DFT results

| crystal | symmetry | functional | result |
|---|---|---|---|
| C18H13BrN2O2 | Pc | r²SCAN+rVV10 | 2p-projected electron count per N site in the occupied bands 3.3; N 2p-band center vs. VBM (occupied states) -5.82 eV; 4p-projected electron count per Br site in the occupied bands 5.0; Br 4p-band center vs. VBM (occupied states) -3.07 eV |
| V-Fe-Al compound VFe3Al2 | No. 65 | r2SCAN | 3d-projected electron count per V site in the occupied bands 3.9; centre of gravity of the occupied V 3d states with respect to the Fermi energy -2.22 eV; 3d-projected electron count per Fe site in the occupied bands 7.0; centre of gravity of the occupied Fe 3d states with respect to the Fermi energy -2.04 eV; 3p-projected electron count per Al site in the occupied bands 2.5; centre of gravity of the occupied Al 3p states with respect to the Fermi energy -3.79 eV |